Calculated properties

Al₃Ru₄Si (space group R3̄m), 99Ru Mössbauer effect | DFT-r2SCAN | site-averaged isomer shift δIS (rel. to Ru metal): -0.40 mm/s
GaFeNiO₄ (space group P4₁22) | r²SCAN+U | ⟨q_Bader⟩(Ni): 1.32 e | ⟨q_Bader⟩(Fe): 1.94 e | ⟨q_Bader⟩(Ga): 1.93 e | ⟨q_Bader⟩(O): -1.30 e
Bi4SnS7 (space group P-3m1), S vacancy, site 2d at 1/3 2/3 0.92, in the growth that favours it most | r²SCAN+rVV10 with HSE06 band edges (remark: further charges may be stable) | formation energy at the VBM for charge state +2: -1.10 eV | formation energy at the VBM for charge state +1: -0.03 eV | formation energy at the VBM for charge state 0: 1.04 eV
AlAuLa₂ (space group P2₁/m) | DFT-r2SCAN | hyperbolic window width: 0.00 eV | average interband ε₂ between 800 and 2500 nm: 36
MgC₂S₂O₆F₆ (space group R3̄) | r²SCAN+rVV10 | rate of change of the top mode's frequency with pressure: 0.5 cm-1/GPa | Grüneisen parameter γi of the highest-wavenumber mode: 0.01 | lowest mode Grüneisen constant from 50 cm-1 upwards: -0.11 | volumetric elastic modulus: 17 GPa
Al₂Zr₅SiN (space group C2/m) | DFT-PBEsol | formation energy per atom: -0.9 eV atom⁻¹
zeta-Fe2N-type V₂C | DFT-r2SCAN | stiffness coefficient c44: 123 GPa | stiffness coefficient c55: 129 GPa | stiffness coefficient c66: 139 GPa
La₆As₂SbBi₃ (space group C2/m), pressure: 6 GPa | DFT-r2SCAN | frequency of the lowest Γ-point optical mode (negative values denote imaginary frequencies): 46.38 1/cm
K4(O2)6Cl (space group Im-3) | DFT-r2SCAN | V/N: 17 Å³ per atom
Cu₂Pb₂Cl₇ (space group C2/m) | r²SCAN+U+rVV10 | V/N: 27 Å³ per atom
Al₅PdNiCa (space group Imm2) | DFT-r2SCAN | interband contribution to ε2 at 3 eV: 16 | interband contribution to ε2 at 5 eV: 5.6
C14 Al₂Zr, (101̄0) surface plane, Zr₂Al termination above 2 Al | DFT-r2SCAN | surface formation energy: 1.8 J/m²